With PBEsol+DMFT, we obtain for CrCoIr₂ (P4/mmm, no. 123) a Sommerfeld coefficient γ of 23.020 mJ/(mol K²). Calculations on RhCo2Ir2Al5 (P4/mmm) with PBEsol+DMFT yield a Sommerfeld coefficient γ of 13.01 mJ/(mol K²). With PBEsol+DMFT, we obtain for Mn₆PtPd (Fm3̄m, no. 225) a Sommerfeld coefficient γ of 125.60 mJ/(mol K²). With PBEsol+DMFT, we obtain for NbW₂Mo₃Co₇ (R3m, no. 160) (-2.4% biaxial strain in the (0001) plane) a Sommerfeld coefficient γ of 58.98 mJ/(mol K²). With PBEsol+DMFT, we obtain for MoAgPt (I4mm, no. 107) a Sommerfeld coefficient γ of 4.194 mJ/(mol K²). With PBEsol+DMFT, we obtain for Co7Al (Fm-3m) a Sommerfeld coefficient γ of 90.16 mJ/(mol K²). With PBEsol+DMFT, we obtain for Zr₃NbAl₂C₂ (P3m1, no. 156) a Sommerfeld coefficient γ of 6.896 mJ/(mol K²). With PBEsol+DMFT, we obtain for Co₉AlGa₂ (Immm, no. 71) a Sommerfeld coefficient γ of 298.2 mJ/(mol K²). Calculations on the (001) surface of Ti5Co6Zn (Immm) (6.2 Å film) with PBEsol+DMFT yield a Sommerfeld coefficient γ of 25.12 mJ/(mol K²). Calculations on BaVSe₃ (Pm3̄m, no. 221) with PBEsol+DMFT yield a Sommerfeld coefficient γ of 23.440 mJ/(mol K²). With PBEsol+DMFT, we obtain for the (101̄0) surface plane of Nb₂RhAl₃ (P6₃/mmc, no. 194) (13.5 Å film) a Sommerfeld coefficient γ of 6.744 mJ/(mol K²). Calculations on the (101̄0) surface plane of Ni₆Cu₃Sn₂Sb (P3̄m1, no. 164) (3.6 Å film) with PBEsol+DMFT yield a Sommerfeld coefficient γ of 22.14 mJ/(mol K²).